crystal & space group & method & result & expt. \\
\hline
LiSr$_{2}$NH$_{2}$ & Pnma & r2SCAN shifted to the HSE06 gap & long-wavelength refractive index 2.12; optical dielectric constant 4.51; index of refraction at 589 nm 2.34; long-wavelength Δn 0.082; optical anisotropy Δn (589 nm) 0.139; threshold energy for direct absorption of 1 per micrometer 2.56 eV & - \\
K2P3 & Fmmm & r2SCAN+rVV10 shifted to the HSE06 gap & long-wavelength refractive index 2.51; optical dielectric constant 6.32; index of refraction at 589 nm 3.27; long-wavelength Δn 0.745; optical anisotropy Δn (589 nm) 1.875; threshold energy for direct absorption of 1 per micrometer 1.69 eV & - \\
GaZrF$_{5}$ & C2/c & r2SCAN shifted to the HSE06 gap & long-wavelength refractive index 1.61; optical dielectric constant 2.59; index of refraction at 589 nm 1.64; long-wavelength Δn 0.042; optical anisotropy Δn (589 nm) 0.042; Abbe's number 30 & - \\
cubic perovskite BaZrO$_{3}$ & - & r2SCAN shifted to the HSE06 gap & long-wavelength refractive index 2.03; optical dielectric constant 4.14; index of refraction at 589 nm 2.08; Abbe's number 36; threshold energy for direct absorption of 1 per micrometer 5.00 eV; theoretical absorption edge offset above E$_{g}$ 0.31 eV & electronic permittivity = 4 \\
CoCrO$_{4}$ & Pnma & r2SCAN+U shifted to the HSE06 gap & long-wavelength refractive index 2.31; optical dielectric constant 5.32; index of refraction at 589 nm 2.51; long-wavelength Δn 0.160; optical anisotropy Δn (589 nm) 0.173; threshold energy for direct absorption of 1 per micrometer 2.53 eV & - \\
Cm2Br5 & P21/m & r2SCAN+rVV10 shifted to the HSE06 gap & long-wavelength refractive index 2.29; optical dielectric constant 5.24; index of refraction at 589 nm 2.41; long-wavelength Δn 0.249; optical anisotropy Δn (589 nm) 0.654; threshold energy for direct absorption of 1 per micrometer 1.74 eV & - \\
CsK$_{2}$Ag$_{3}$Bi$_{2}$ & R-3m & r2SCAN+rVV10 shifted to the HSE06 gap & long-wavelength refractive index 3.06; optical dielectric constant 9.36; index of refraction at 589 nm 4.29; long-wavelength Δn 0.203; optical anisotropy Δn (589 nm) 0.964; threshold energy for direct absorption of 1 per micrometer 1.51 eV & - \\
C6H6B2O4F2 & P-1 & r2SCAN+rVV10 shifted to the HSE06 gap & long-wavelength refractive index 1.74; optical dielectric constant 3.04; index of refraction at 589 nm 1.79; long-wavelength Δn 0.391; optical anisotropy Δn (589 nm) 0.445; Abbe's number 21 & - \\
K$_{2}$InAlSe$_{4}$ & I-4 & r2SCAN+rVV10 shifted to the HSE06 gap & long-wavelength refractive index 2.20; optical dielectric constant 4.84; index of refraction at 589 nm 2.33; long-wavelength Δn 0.146; optical anisotropy Δn (589 nm) 0.150; Abbe's number 11 & - \\
CsGdBeTe$_{3}$ & Cmcm & r2SCAN+rVV10 shifted to the HSE06 gap & long-wavelength refractive index 2.49; optical dielectric constant 6.21; index of refraction at 589 nm 2.86; long-wavelength Δn 0.169; optical anisotropy Δn (589 nm) 0.569; threshold energy for direct absorption of 1 per micrometer 2.11 eV & - \\
CsBaYCl6 & P-31c & r2SCAN+rVV10 shifted to the HSE06 gap & long-wavelength refractive index 1.61; optical dielectric constant 2.58; index of refraction at 589 nm 1.63; long-wavelength Δn 0.022; optical anisotropy Δn (589 nm) 0.023; Abbe's number 44 & - \\
NaHgBr$_{3}$ & P-1 & r2SCAN+rVV10 shifted to the HSE06 gap & long-wavelength refractive index 1.96; optical dielectric constant 3.83; index of refraction at 589 nm 2.04; long-wavelength Δn 0.226; optical anisotropy Δn (589 nm) 0.270; Abbe's number 15 & - \\
K2TiOSe2 & C2/m & r2SCAN+rVV10 shifted to the HSE06 gap & long-wavelength refractive index 1.99; optical dielectric constant 3.96; index of refraction at 589 nm 2.11; long-wavelength Δn 0.356; optical anisotropy Δn (589 nm) 0.457; Abbe's number 9.6 & - \\
GdLu7O12 & I212121 & r2SCAN shifted to the HSE06 gap & long-wavelength refractive index 1.94; optical dielectric constant 3.75; index of refraction at 589 nm 1.96; long-wavelength Δn 0.002; optical anisotropy Δn (589 nm) 0.002; Abbe's number 47 & - \\
Cs$_{2}$Zr$_{7}$CI$_{18}$ & R-3 & r2SCAN+rVV10 shifted to the HSE06 gap & long-wavelength refractive index 3.07; optical dielectric constant 9.45; index of refraction at 589 nm 2.76; long-wavelength Δn 0.021; optical anisotropy Δn (589 nm) 0.043; threshold energy for direct absorption of 1 per micrometer 0.42 eV & - \\
Ga$_{2}$AlAsTe$_{3}$ & Cm & r2SCAN+rVV10 shifted to the HSE06 gap & long-wavelength refractive index 3.09; optical dielectric constant 9.53; index of refraction at 589 nm 3.60; long-wavelength Δn 0.099; optical anisotropy Δn (589 nm) 0.443; threshold energy for direct absorption of 1 per micrometer 1.48 eV & - \\